Computed values

Compound; Symmetry; Method; Result
AuRuSc2; Fm-3m, cubic; hybrid DFT (HSE06); volume of the conventional unit cell (Z = 4) 283.7 Å³
cubic B12Sc; -; LAK; "unit cell volume 408.0 Å³; number of formula units Z 4"
Ge4Si; R-3m, rhombohedral; GFN1-xTB (tight binding); "unit cell volume (hexagonal axes) 714.3 Å³; number of formula units Z 6"
InIrO; P21/c, monoclinic; DFT (r2SCAN); "unit-cell volume (72 atoms) 1039 Å³; volume per atom 14.43 Å³"
LiSe2Y; R3m, rhombohedral; r2SCAN+rVV10; "volume of the unit cell (hexagonal axes) 2050 Å³; number of formula units Z 21; volume per atom 24.40 Å³"
AgAlCuSc; F-43m, cubic; SCAN; volume of the unit cell (16 atoms) 255.5 Å³
4Hb-TaS2; P63/mmc; DFT (r2SCAN); "cell volume 243.6 Å³; number of formula units Z 4; volume per atom 20.30 Å³"
Pt3IrSi4; Cm; DFT (r2SCAN); unit cell volume (32 atoms) 474.5 Å³
As3Ga2In2P; R3m, rhombohedral; DFT-PBE; "unit cell volume (hexagonal axes) 621.5 Å³; number of formula units Z 3"
BaPbMgF6; Cmcm; DFT (r2SCAN); conventional cell volume (Z = 4) 508.8 Å³
GaMg3Sn4Sr2; P-4m2, tetragonal; DFT (r2SCAN); "cell volume (10 atoms) 275.9 Å³; volume per atom 27.59 Å³"
AlMgSbTe; Cm, monoclinic; WC; unit cell volume (Z = 2) 254.0 Å³
Ga4SbAs3; P63mc; DFT-PBEsol; "volume of the unit cell 385.3 Å³; number of atoms in the cell 16; volume per atom 24.08 Å³"
PdP2; C2/c; MACE-MPA-0 (machine-learned potential); "unit cell volume (12 atoms) 205.2 Å³; volume per atom 17.10 Å³"
B2CuIr5Mg2; P4/mbm, tetragonal; DFT (r2SCAN); "unit cell volume 254.4 Å³; number of atoms in the cell 20"
CaGeNaNd3S4; Cm, monoclinic; DFT (r2SCAN); "unit cell volume (Z = 2) 499.0 Å³; volume per atom 24.95 Å³"
SSe; P212121, orthorhombic; r2SCAN+rVV10; "volume of the unit cell 418.9 Å³; number of formula units Z 8"
As3CuGe2; Imm2, orthorhombic; PET-OMat-S (machine-learned potential); "unit cell volume 275.2 Å³; number of atoms in the cell 12"
C3Hf2Zr; C2/m, monoclinic; MACE-MPA-0 (machine-learned potential); "volume of the unit cell 153.5 Å³; number of formula units Z 2"
Al2GaInN4; I-42m, tetragonal; DFT-PBE; "volume of the conventional unit cell 193.8 Å³; number of formula units Z 2"
CaS4W; P2/c, monoclinic; PET-MAD-S 1.6 (machine-learned potential); unit cell volume (12 atoms) 265.1 Å³
Zr2Ag; I4/mmm; MEAM (force field); volume of the conventional unit cell (Z = 2) 127.4 Å³
Cd2SeTe3Zn2; R3m, rhombohedral; DFT (LDA); "volume of the conventional unit cell (hexagonal axes) 696.7 Å³; number of formula units Z 3; volume per atom 29.03 Å³"
phenacite-type Ge3N4; -; PET-MAD (a learned potential that was trained on r2SCAN), at its own relaxed structure and not DFT's; unit cell volume (14 atoms) 172.3 Å³